Computed values

1. Cd3 S4 Zn1 [R3m, No. 160], Li dopant on a Zn site, substituted fraction x = 1/4: r²SCAN+SOC substitution energy 0.48 eV
2. Ba3NiO4 [R-3c], Zn substituting for Ni, 1 in 4: r2SCAN meta-GGA substitution energy -1.09 eV
3. cuprous mercuric iodide [P-42m, No. 111], Br dopant on an I site, substituted fraction x = 1/16: r²SCAN+SOC (remark: doubtful: it includes the strain energy of another functional's geometry) substitution energy -0.21 eV
4. In3 S4 [I4<sub>1</sub>/amd, No. 141], Ti dopant on an In site (4-fold site), substituted fraction x = 1/12: DFT (PBEsol) substitution energy -1.33 eV
5. CdSnAsSb [R3m], Zn substituting for Cd, 1 in 7: DFT-LDA (remark: doubtful: it includes the strain energy of another functional's geometry) substitution energy -0.12 eV
6. Ba6IrPt2 [R-3], Y substituting for Ba, 1 in 24: vdW-DF-C09 (remark: doubtful: it includes the strain energy of another functional's geometry) substitution energy -0.54 eV
7. Ag2 Be1 Ge1 Se4 [I-4, No. 82], Cl dopant on a Se site, substituted fraction x = 1/16: r²SCAN+D3(BJ)-ATM (remark: doubtful: it includes the strain energy of another functional's geometry) substitution energy -0.07 eV
8. In1 S3 Y1 Zn1 [Cmcm, No. 63], Cd dopant on a Zn site, substituted fraction x = 1/6: DFT-LDA (remark: doubtful: it includes the strain energy of another functional's geometry) substitution energy 0.76 eV
9. C14 Be2W [P63/mmc], Zr substituting for W, 1 in 12: HSE06 hybrid DFT (remark: doubtful: it includes the strain energy of another functional's geometry) substitution energy 1.47 eV
10. Al1 Co3 Ge4 Y2 [P-4m2, No. 115], Ga dopant on an Al site, substituted fraction x = 1/4: DFT (PBEsol) substitution energy 0.28 eV
11. Cu1 S4 Sb1 Sn1 [Imma, No. 74], Hg dopant on a Sb site, substituted fraction x = 1/4: r2SCAN meta-GGA substitution energy 0.18 eV
12. TiS3 [P21/m], Au substituting for Ti, 1 in 8: HSE06 hybrid DFT (remark: doubtful: it includes the strain energy of another functional's geometry) substitution energy 6.33 eV